Computed values

When SnSi₃ [Cm] is calculated with PBEsol, the volume of the conventional unit cell is 370.9 Å³ and the number of formula units Z is 4. When cubic perovskite SrCoO₃ [Pm-3m] is calculated with PBE, the unit cell volume (Z = 1) is 56.19 Å³. We ran SevenNet-0 (machine-learned potential) on InGa₂AlSb₄ [R3m] and found that its conventional cell volume (hexagonal axes) is 760.9 Å³ and its number of atoms in the cell is 24. We ran BLYP on Ca₄BiSe₂Cl [I4/mmm] and found that its unit cell volume (Z = 2) is 477.2 Å³. We ran r2SCAN on Co₅NiGeSi [Pmmn] and found that its unit-cell volume (16 atoms) is 175.2 Å³. We ran SevenNet-l3i5 (machine-learned potential) on KNdO₂ [R-3m] and found that its unit-cell volume (hexagonal axes, Z = 3) is 218.3 Å³. We ran r2SCAN on Fe₃NiPt₁₂ [P4/mmm] and found that its conventional cell volume is 233.4 Å³, its number of atoms in the cell is 16 and its volume per atom is 14.59 Å³. When Rb₂TeBr₆ [I4/m] is calculated with LDA, the conventional cell volume (Z = 2) is 576.3 Å³. We ran r2SCAN on Li4SnOsO6 [C2] and found that its unit cell volume (24 atoms) is 232.3 Å³. When TlSiP [R3m] is calculated with MACE-MPA-0 (machine-learned potential), the unit-cell volume (hexagonal axes) is 451.2 Å³ and the number of formula units Z is 6. When Na₃TaSe₄ [I-42m] is calculated with r2SCAN+D3(BJ)-ATM, the unit cell volume is 502.2 Å³, the number of atoms in the cell is 16 and the volume per atom is 31.39 Å³. When Ta₃ZnN [Cmcm] is calculated with r2SCAN, the unit cell volume (Z = 4) is 283.0 Å³.